formula & space group & case & theory & maximum power factor divided by relaxation time at 300 K [×10¹⁰ W/(m K² s)] & maximum power factor divided by relaxation time at 600 K [×10¹⁰ W/(m K² s)] & maximum power factor divided by relaxation time at 900 K [×10¹⁰ W/(m K² s)] \\
\hline
C2H2BrN3Zn & P21/c & electrons & HSE06+SOC & 9.1 & 11 & 11 \\